| formula | space group | functional | result |
|---|---|---|---|
| Al₉Au | No. 63 | r2SCAN | unit cell volume 668.4 Å³; number of atoms in the cell 40 |
| AlLiNiSc | No. 44 | PET-OMat-S (machine-learned potential) | conventional cell volume 118.2 Å³; number of atoms in the cell 8 |
| Tl₂GeAs₂S₆ | No. 147 | r2SCAN+rVV10 | volume of the conventional unit cell 261.5 Å³; number of atoms in the cell 11; volume per atom 23.77 Å³ |
| InBC | No. 194 | r2SCAN | unit cell volume 74.05 Å³; number of formula units Z 2 |